Calculated properties

As3O3S (space group R-3) by r²SCAN => density ρ 4.12 g/cm^3, E_hull (compound itself excluded from the hull) 325 meV/atom, cohesive energy E_c 3.50 eV atom⁻¹, D(E_F) 0.28 per eV per atom
CdAu2GeSe2S2 (space group C2) by r2SCAN+rVV10 => density ρ 7.07 g/cm^3, E_hull (compound itself excluded from the hull) 96 meV/atom, cohesive energy E_c 3.33 eV atom⁻¹
Ba3CF7O3Sc (space group Cmcm) by r2SCAN+rVV10 => density ρ 4.77 g/cm^3, E_hull (compound itself excluded from the hull) -1 meV/atom, cohesive energy E_c 5.93 eV atom⁻¹
MoRuV6 (space group P4/mmm) by r²SCAN => density ρ 7.762 g/cm^3, nearest-neighbor distance averaged over all atoms 2.590 Å, lattice constant a 4.229 Å, lattice constant c 6.013 Å, Ru-site bond length averaged over the 8 nearest neighbours 2.586 Å
Ni4Pd11Se2Zn (space group P4/mmm) by r²SCAN => density ρ 10.21 g/cm^3, E_hull (compound itself excluded from the hull) 47 meV/atom, cohesive energy E_c 4.04 eV atom⁻¹
BaPdRuSiGe (space group C222), 2 + 2 superlattice by r²SCAN => density ρ 6.926 g/cm^3, nearest-neighbor distance averaged over all atoms 2.613 Å, lattice constant a 5.884 Å, lattice parameter b 12.34 Å, lattice constant c 11.77 Å, Ge–neighbour distance averaged over the 4 closest atoms 2.460 Å
AsSe7Sn4 (space group Cm) by r2SCAN+rVV10 => density ρ 5.84 g/cm^3
Ba2CuO3 (space group Immm) by rev-vdW-DF2 => density ρ 6.29 g/cm^3, E_hull (compound itself excluded from the hull) -38 meV/atom
amorphous Fe74Ta5B21 by r²SCAN (remark: a learned potential made the glass) => density ρ 8.122 g/cm^3, formation energy E_f 0.013 eV atom⁻¹
Er2MgSi2 (space group P4/mbm) by r²SCAN => density ρ 6.57 g/cm^3, E_hull (compound itself excluded from the hull) -51 meV/atom, D(E_F) 0.28 per eV per atom
CrCu4Se5 (space group P-3m1) by r2SCAN+rVV10 => density ρ 5.97 g/cm^3, E_hull (compound itself excluded from the hull) 38 meV/atom, cohesive energy E_c 3.71 eV atom⁻¹, D(E_F) 0.55 per eV per atom
Al2ErSi2 (space group P-3m1) by r²SCAN => density ρ 4.71 g/cm^3, E_hull (compound itself excluded from the hull) 3 meV/atom, D(E_F) 0.29 per eV per atom
BaF10Zr2 (space group C2/c) by r²SCAN => density ρ 4.24 g/cm^3, E_hull (compound itself excluded from the hull) 14 meV/atom, cohesive energy E_c 5.82 eV atom⁻¹ [measured: BaF10Zr2 (β): density = 4.35 g/cm³]
amorphous Si0.65B0.25Mg0.1O0.562N0.809 by r2SCAN+rVV10 (remark: a learned potential made the glass) => density ρ 2.618 g/cm^3, Young modulus 152.425 GPa, mean coordination of the cations 3.779, mean bond length ⟨d⟩ 1.695 Å, formation energy E_f -1.713 eV atom⁻¹
SrHfIrAl (space group F-43m) by HSE06 => density ρ 10.60 g/cm^3, nearest-neighbor distance averaged over all atoms 2.912 Å, lattice constant a 6.725 Å, Sr-site bond length averaged over the 8 nearest neighbours 2.912 Å
AsAuSi (space group R3m) by r²SCAN => density ρ 7.33 g/cm^3, E_hull (compound itself excluded from the hull) 74 meV/atom, cohesive energy E_c 3.76 eV atom⁻¹
CaH4Mg3N4 (space group P2) by HSE06 => density ρ 2.275 g/cm^3, nearest-neighbor distance averaged over all atoms 1.421 Å, lattice constant a 4.764 Å, lattice parameter b 4.596 Å, lattice constant c 5.773 Å, cell angle beta (conventional cell) 92.43 deg
BaCaH6Ni2 (space group Fm-3m) by PBEsol => density ρ 5.14 g/cm^3, E_hull (compound itself excluded from the hull) 68 meV/atom, D(E_F) 0.21 per eV per atom
Co2P2Sr (space group I4/mmm) by PBEsol => density ρ 5.59 g/cm^3, E_hull (compound itself excluded from the hull) -67 meV/atom, D(E_F) 0.68 per eV per atom
AuHg4Pt3Sc4 (space group P4mm) by r²SCAN => density ρ 13.03 g/cm^3, E_hull (compound itself excluded from the hull) 28 meV/atom, cohesive energy E_c 4.01 eV atom⁻¹, D(E_F) 0.29 per eV per atom
Ag3PSe4 (space group Pmn21) by r²SCAN => density ρ 5.71 g/cm^3, E_hull (compound itself excluded from the hull) 2 meV/atom, cohesive energy E_c 2.92 eV atom⁻¹
AsGaInTe (space group R3m) by r²SCAN => density ρ 6.71 g/cm^3, E_hull (compound itself excluded from the hull) 246 meV/atom, cohesive energy E_c 2.82 eV atom⁻¹, D(E_F) 0.20 per eV per atom
SrCo2NbN3 (space group Cmcm) by r²SCAN => density ρ 5.77 g/cm^3, E_hull (compound itself excluded from the hull) 214 meV/atom, cohesive energy E_c 5.12 eV atom⁻¹, D(E_F) 0.43 per eV per atom
AlBGaSb3 (space group Cm) by HSE06 => density ρ 5.240 g/cm^3, nearest-neighbor distance averaged over all atoms 2.413 Å, lattice constant a 13.72 Å, lattice parameter b 4.093 Å, lattice constant c 5.909 Å, cell angle beta (conventional cell) 115.4 deg
O2PbPt (space group Imma) by r²SCAN => density ρ 11.68 g/cm^3, E_hull (compound itself excluded from the hull) 8 meV/atom, cohesive energy E_c 4.43 eV atom⁻¹
KSc2SrZn8 (space group P6/mmm) by r2SCAN+rVV10 => density ρ 4.80 g/cm^3, E_hull (compound itself excluded from the hull) 58 meV/atom, cohesive energy E_c 2.32 eV atom⁻¹, D(E_F) 0.53 per eV per atom
B3LaO9Ra3 (space group R-3) by r²SCAN => density ρ 6.46 g/cm^3, E_hull (compound itself excluded from the hull) -17 meV/atom, cohesive energy E_c 6.34 eV atom⁻¹
Ag4S3Tl (space group P4/mmm) by r²SCAN => density ρ 6.97 g/cm^3, cohesive energy E_c 2.92 eV atom⁻¹, D(E_F) 0.544 per eV per atom
Cs4Ga12HgP4Sb6 (space group R3) by r²SCAN => density ρ 5.61 g/cm^3, E_hull (compound itself excluded from the hull) 65 meV/atom, cohesive energy E_c 2.80 eV atom⁻¹
MoOsBe (space group Pnma) by r²SCAN => density ρ 13.16 g/cm^3, E_hull (compound itself excluded from the hull) 89 meV/atom, cohesive energy E_c 6.00 eV atom⁻¹, D(E_F) 0.47 per eV per atom
amorphous 53SiO2·39SrO·8TiO2 by a learned potential => density ρ 3.327 g/cm^3, total atom concentration 66.481 atoms/nm³, average cation CN 5.215
MgGa2Se2Br2 (space group R-3m) by r2SCAN+rVV10 => density ρ 4.49 g/cm^3, E_hull (compound itself excluded from the hull) 5 meV/atom, cohesive energy E_c 3.44 eV atom⁻¹